Compound, Space group, Case, Method, Sommerfeld constant [mJ/(mol K²)]
VCo3, Pm-3m, "(111) surface, 4.0 Å film", PBEsol+DMFT, 32.516
PdSe2F, C2221, -, PBEsol+DMFT, 4.844
RuCo2Ni, R3m, -, PBEsol+DMFT, 48.84
ScFe4P2, P42/mnm, "(001) surface, 5.3 Å film", PBEsol+DMFT, 135.31
tetragonal MoGe2, -, -, PBEsol+DMFT, 1.311
CaCoCuSi2, I-4m2, -, PBEsol+DMFT, 10.965
AuNb2C, P63/mmc, +2% biaxial strain in the (11-20) plane, PBEsol+DMFT, 5.672
VO, P4/nmm, +2.25% shear strain between [100] and [001], PBEsol+DMFT, 5.612
Ti4C2AsSe, P-6m2, -, PBEsol+DMFT, 8.944
RuCuO4, P21/c, "(010) surface, 8.7 Å film", PBEsol+DMFT, 13.116
ZnCo2V, P4/mmm, +4.5% shear strain between [110] and [001], PBEsol+DMFT, 14.036
In3Ag2Ni, P3m1, -, PBEsol+DMFT, 7.842